Simulation summary

At the r2SCAN level, MgScCu₄ (F4̄3m, cubic) shows a cell volume V (24 atoms) of 343.3 Å³.

At the r2SCAN+rVV10 level, In₂S₃ (Fddd, orthorhombic) shows a conventional cell volume of 1812 Å³ and a number of atoms in the cell of 80.